Calculated properties

[r²SCANh] tantalum vanadium oxide (Ta2VO6) in #136, +3% biaxial strain parallel to (001), zero out-of-plane strain (remark: not the ground state): onset of strong absorption (10 per μm) = 1.910 eV, reflectance at 589 nm = 22.92 %, refractive index at 589 nm = 2.655, extinction coefficient at 589 nm = 0.647, refractive index at 193 nm = 2.338, extinction coefficient at 193 nm = 1.227
[r2SCAN] Li8TeSe3O16 in #3: onset of strong absorption (10 per μm) = 3.521 eV, reflectance at 589 nm = 10.68 %, refractive index at 589 nm = 1.971, extinction coefficient at 589 nm = 0.000, refractive index at 193 nm = 1.899, extinction coefficient at 193 nm = 0.232